Computed values

Q: What does r2SCAN+rVV10 with HSE06 band edges give for interstitial H in Hf2TeS6 (space group C2/m) (in the growth that favours it most)?
A: The defect formation energy at the valence band maximum (q = +1) is 0.02 eV, the defect formation energy at the valence band maximum (q = 0) is 1.67 eV and the defect formation energy at the valence band maximum (q = -1) is 2.62 eV.

Task: estimate the RPBE result for the (121) surface of Mn2Ag3 (space group P4/m) (slab: large).
Answer: adsorption energy of atomic hydrogen at the GGA-RPBE level -0.30 eV, adsorption energy of atomic chlorine at the GGA-RPBE level -1.48 eV and hydrogen adsorption energy minus chlorine adsorption energy calculated with the RPBE functional 1.18 eV

Task: estimate the r2SCAN+rVV10 result for ordered In2.5Ga0.5Bi (space group Pbam).
Answer: 4p-projected electron count per Ga site in the occupied bands 1.8, 6s-projected electron count per Bi site in the occupied bands 1.8, mean energy of the filled bismuth 6s states measured from the Fermi level -10.65 eV, 6p-projected electron count per Bi site in the occupied bands 2.9 and mean energy of the filled bismuth 6p states measured from the Fermi level -3.00 eV

Task: estimate the r²SCAN result for La4Pd2Sn5 (space group C2/m).
Answer: worst-axis ρ0λ 65.9 ×10⁻¹⁶ Ω m²